Simulation summary

CoLa6Ge2S14 in P3
functional: r2SCAN meta-GGA
valence-band effective DOS at 300 K: 2.2e+20 cm^-3
splitting between the top valence band and the next same-spin band: 0.02 eV
energy separation between the spin-up and spin-down valence-band maxima: 0.03 eV

AuMnCs2Cl6 in I4/mmm
functional: r²SCAN+U+rVV10
valence-band effective DOS at 300 K: 2.7e+19 cm^-3
splitting between the top valence band and the next same-spin band: 1.19 eV
energy separation between the spin-up and spin-down valence-band maxima: 0.12 eV

C36H34N2NiO6 in P-1
functional: r²SCAN+rVV10
valence-band effective DOS at 300 K: 5.1e+20 cm^-3
splitting between the top valence band and the next same-spin band: 0.00 eV
energy separation between the spin-up and spin-down valence-band maxima: 0.00 eV

TiVO4 in P21/c
functional: r²SCAN+U
valence-band effective DOS at 300 K: 6.1e+20 cm^-3
splitting between the top valence band and the next same-spin band: 0.00 eV
energy separation between the spin-up and spin-down valence-band maxima: 1.23 eV

C36H34CoN2O6 in P-1
functional: r²SCAN+rVV10
valence-band effective DOS at 300 K: 4.7e+20 cm^-3
splitting between the top valence band and the next same-spin band: 0.23 eV
energy separation between the spin-up and spin-down valence-band maxima: 0.51 eV

C32H28N4NiO8 in P-1
functional: r²SCAN+rVV10
valence-band effective DOS at 300 K: 8.7e+20 cm^-3
splitting between the top valence band and the next same-spin band: 0.44 eV
energy separation between the spin-up and spin-down valence-band maxima: 0.34 eV

PuNp2S6 in Immm
functional: r2SCAN meta-GGA
valence-band effective DOS at 300 K: 3.2e+19 cm^-3
splitting between the top valence band and the next same-spin band: 0.37 eV
energy separation between the spin-up and spin-down valence-band maxima: 0.46 eV

UCu2Sr2S5 in C2/m
functional: r2SCAN meta-GGA
valence-band effective DOS at 300 K: 3.5e+20 cm^-3
splitting between the top valence band and the next same-spin band: 0.04 eV
energy separation between the spin-up and spin-down valence-band maxima: 0.33 eV